Calculated properties

- orthorhombic GeCl$_{2}$F$_{2}$ (Fdd2): PET-MAD-S 1.6+D3(BJ) (machine-learned potential) volume of the conventional unit cell (Z = 8) 967.1 Å³
- trigonal CaScAu$_{2}$Pb$_{2}$ intermetallic (P$\bar{3}$m1): PET-OMat-S (machine-learned potential) volume of the conventional unit cell 149.0 Å³, number of atoms in the cell 6, volume per atom 24.83 Å³
- orthorhombic AgCu$_{5}$Al$_{2}$ intermetallic (Amm2): DFT-PBE volume of the conventional unit cell 213.6 Å³, number of atoms in the cell 16
- tetragonal strontium titanium zirconium oxide (Sr$_{3}$Ti$_{2}$ZrO$_{9}$) (P4/mmm): SevenNet-l3i5 (machine-learned potential) volume of the conventional unit cell (Z = 1) 197.8 Å³, volume per atom 13.18 Å³
- orthorhombic hafnium tin sulfide (HfSnS$_{4}$) (Pnc2): rSCAN volume of the conventional unit cell (Z = 2) 264.6 Å³, volume per atom 22.05 Å³
- monoclinic Ba$_{2}$HgO$_{2}$Br$_{2}$ (C2/m): MACE-MPA-0+D3(BJ) (machine-learned potential) volume of the conventional unit cell (14 atoms) 371.6 Å³
- orthorhombic barium strontium manganese oxide (Ba$_{8}$Sr$_{23}$MnO$_{32}$) (Pmmm): PBE0 volume of the conventional unit cell (Z = 1) 1158 Å³, volume per atom 18.09 Å³
- GeTiO4 (P321): DFT-PBEsol volume of the conventional unit cell (12 atoms) 233.2 Å³
- tetragonal scandium zirconium nitride (ScZrN$_{2}$) (P4$_{2}$/mmc): DFT (r2SCAN) volume of the conventional unit cell 187.0 Å³, number of formula units Z 4
- monoclinic VB$_{2}$F$_{8}$ (C2/m): HSE06+D3(BJ) volume of the conventional unit cell (Z = 2) 279.8 Å³
- tetragonal tin zinc oxide (SnZnO$_{2}$) (P4mm): optB86b-vdW+U volume of the conventional unit cell 67.40 Å³, number of formula units Z 1
- GaAl2P2As (P3m1): DFT-PBEsol volume of the conventional unit cell (Z = 1) 127.0 Å³